DFT-r2SCAN predicts that FeRu2Ir6 (C2/m, No. 12) has a net magnetization of 0.0 μB per atom.

PBEsol+DMFT gives a neutral O interstitial in MnO2 (Pnnm) (24-atom cell) a largest lasting magnetic moment of any d shell in the paramagnetic regime of 2.893 μB and a largest instantaneous d-shell magnetic moment of 3.095 μB.

DFT-PBEsol gives ZnAlSbS (R3m, No. 160) a frequency of the lowest Γ-point optical mode (negative values denote imaginary frequencies) of 53.91 cm-1, an average lattice thermal conductivity at 300 K of 5.604 W/(m·K), an in-plane (⊥ c) lattice thermal conductivity at 300 K of 5.100 W/(m·K), a c-axis phonon thermal conductivity κ_ph at T = 300 K of 6.610 W/(m·K) and an average lattice thermal conductivity of the isotopically pure crystal at 300 K of 5.676 W/(m·K).

DFT-r2SCAN predicts that Cr3Ni6Rh2 (P-1, No. 2) has a plasma energy of 1.89 eV, a Fermi velocity v_F (rms) of 1.24 ×10⁵ m/s, a λ × ρ_0 of 19.0 ×10⁻¹⁶ Ω m², a smallest intraband plasma frequency of 1.80 eV, a maximum plasma energy ħω_p of 2.00 eV and an electrical resistivity times electron mean free path (ρ·λ) for transport along the best axis of 17.0 ×10⁻¹⁶ Ω m².